Simulation summary

[PBEsol] TaMo₃ (space group P4/mmm): frequency of the lowest Γ-point optical mode (negative values denote imaginary frequencies) = 130.1 cm-1, αV/3 (300 K) = 4.950 ×10⁻⁶ K⁻¹, linear thermal expansion coefficient perpendicular to the c axis at 300 K = 4.635 ×10⁻⁶ K⁻¹, linear expansion coefficient α∥c at 300 K = 5.579 ×10⁻⁶ K⁻¹, Grüneisen parameter at 300 K = 1.589, molar heat capacity at constant pressure and 300 K = 94.92 J/(mol K)